First-principles data

Q: What does r²SCAN give for Hf6FePb2 (space group No. 189) (remark: the magnetic order is undecided)?
A: The total magnetic moment is 0.00 μB/formula unit.

Task: estimate the GGA-PBEsol result for ScGaO3 (space group No. 33).
Answer: total spin moment per formula unit 0.00 μB

Task: estimate the HSE result for Li2BaSiTe4 (space group No. 121).
Answer: total spin moment 0.00 μB/formula unit

Task: estimate the r²SCAN+U result for zinc molybdate (space group No. 82).
Answer: net magnetic moment 0.00 μB per formula unit

Task: estimate the r²SCAN result for Na3Ba4O2 (space group P42/mnm) (remark: the magnetic order is undecided).
Answer: net magnetic moment 0.38 μB per formula unit

Task: estimate the r²SCAN result for Pd2Cu5Sn (space group No. 123).
Answer: net moment m per formula unit 0.00 μB

Q: What does GGA-PBEsol give for NbV3O8 (space group No. 65)?
A: The net moment per formula unit is 3.99 μB.

Q: What does r²SCAN give for TiV3C2As2 (space group No. 156)?
A: The net moment m per formula unit is 0.00 μB.

Task: estimate the r²SCAN result for NaLaV2O5F (space group No. 51).
Answer: total magnetic moment 0.00 μB/formula unit

Q: What does r²SCAN+U give for Lu16Cu15CoO48 (space group No. 2) (remark: the magnetic order is undecided)?
A: The magnetic moment per formula unit is 2.00 μB.

Q: What does r²SCAN give for VRhGa2 (space group No. 225)?
A: The magnetic moment per formula unit is 2.66 μB.

Task: estimate the HSE result for NaSnSb (space group No. 186).
Answer: net moment m per formula unit 0.00 μB

Task: estimate the r²SCAN result for CaPb3F8 (space group No. 221).
Answer: total magnetic moment 0.00 μB per formula unit

Q: What does r²SCAN give for Ce2Ir3Si5 (space group No. 72)?
A: The magnetic moment per formula unit is 0.00 μB.

Q: What does OFR2 give for spinel manganese thiochromite (space group No. 227)?
A: The total magnetic moment is 1.00 μB/formula unit.

Task: estimate the r²SCAN result for Na2SrSi4 (space group No. 121).
Answer: total magnetic moment 0.00 μB per formula unit

Task: estimate the r²SCAN result for LaPt2Zn4 (space group P42/mnm).
Answer: net moment per formula unit 0.00 μB

Q: What does GGA-PBEsol give for Ce2Pd2In (space group No. 127) (remark: doubtful)?
A: The total magnetic moment is 0.55 μB per formula unit.

Task: estimate the r²SCAN result for AcSbTe (space group P4/nmm).
Answer: total magnetic moment 0.00 μB/formula unit

Task: estimate the r²SCAN+rVV10 result for C10H10Br2Cl4CuN2 (space group No. 15).
Answer: total magnetic moment 1.00 μB per formula unit

Task: estimate the r²SCAN result for K2HP3O9 (space group P1).
Answer: magnetic moment 0.00 μB/formula unit

Q: What does r²SCAN give for α-praseodymium metaborate (remark: 4f moments left out)?
A: The total magnetic moment is 0.00 μB per formula unit.

Q: What does HSE give for NaGeBO3 (space group No. 173)?
A: The total magnetic moment per formula unit is 0.00 μB.

Task: estimate the r²SCAN result for NaTe2O6 (space group No. 3).
Answer: total magnetic moment 0.00 μB/formula unit